First-principles data

Task: estimate the EAM (force field) result for PdPt5 in #12.
Answer: unit cell volume (Z = 2) 179.5 Å³

Task: estimate the GFN1-xTB (tight binding) result for ordered Ge0.375Si0.625 in #8.
Answer: unit cell volume 364.4 Å³ and number of atoms in the cell 16

Task: estimate the r²SCAN result for Pt6Al2B in Fm-3m.
Answer: unit cell volume (36 atoms) 518.0 Å³

Task: estimate the PW91 result for LiSr3TaO6 in #167.
Answer: unit cell volume (hexagonal axes) 949.6 Å³ and number of atoms in the cell 66

Q: What does r²SCAN give for Pd5Se2 in #15?
A: The unit cell volume (28 atoms) is 459.8 Å³.

Task: estimate the PBEsol result for ordered Sn0.25Ge0.75Se2 in #81.
Answer: unit cell volume 333.0 Å³ and number of atoms in the cell 12

Task: estimate the r²SCAN+rVV10 result for Ac3NCl6 in #2.
Answer: unit cell volume 571.0 Å³ and number of atoms in the cell 20

Task: estimate the PBEsol result for MgCdSn2P4 in #82.
Answer: unit cell volume 398.8 Å³ and number of formula units Z 2

Task: estimate the HSE06 result for BeSi4O9 in #9.
Answer: unit cell volume (56 atoms) 762.7 Å³ and volume per atom 13.62 Å³

Task: estimate the AM05 result for RuSn8 in P-62m.
Answer: unit cell volume 222.5 Å³ and number of atoms in the cell 9

Q: What does rVV10 give for NbRu3 in #194?
A: The unit cell volume (Z = 2) is 121.9 Å³ and the volume per atom is 15.24 Å³.

Q: What does SevenNet-0 (machine-learned potential) give for VCrRh10 in #44?
A: The unit cell volume is 336.4 Å³ and the number of formula units Z is 2.

Task: estimate the r²SCAN+rVV10 result for YOI in P4/nmm.
Answer: unit cell volume (6 atoms) 141.5 Å³

Task: estimate the MACE-MPA-0 (machine-learned potential) result for CuRhAl12 in R-3.
Answer: unit cell volume (hexagonal axes, Z = 3) 651.3 Å³ and volume per atom 15.51 Å³

Q: What does PET-OMat-S+D3(BJ) (machine-learned potential) give for In3AlN3As in #6?
A: The unit cell volume (Z = 1) is 135.9 Å³.

Task: estimate the revPBE+D3 result for antifluorite potassium telluride.
Answer: unit cell volume 531.5 Å³ and number of formula units Z 4

Q: What does LDA give for Pu2TaRh9 in P-3m1?
A: The unit cell volume is 175.1 Å³ and the number of formula units Z is 1.

Task: estimate the HSE06 result for YCuO3 in Pnma.
Answer: unit cell volume (20 atoms) 226.5 Å³ and volume per atom 11.33 Å³

Task: estimate the r²SCAN result for RbNbO3 (rubidium niobate) in #99.
Answer: unit cell volume 81.05 Å³ and number of formula units Z 1

Q: What does LAK give for B2 LuIr in #221?
A: The unit cell volume is 38.53 Å³ and the number of atoms in the cell is 2.

Q: What does revPBE give for ZrTi2CoSi4 in #6?
A: The unit cell volume (Z = 1) is 124.6 Å³.

Q: What does PBEsol give for HfPdAs in #189?
A: The unit cell volume is 149.2 Å³ and the number of atoms in the cell is 9.

Task: estimate the r²SCAN+rVV10 result for ZnIn2Cl4 in #11.
Answer: unit cell volume (14 atoms) 386.1 Å³ and volume per atom 27.58 Å³

Q: What does r²SCAN give for Mg2AgB3 in #63?
A: The unit cell volume is 279.1 Å³ and the number of atoms in the cell is 24.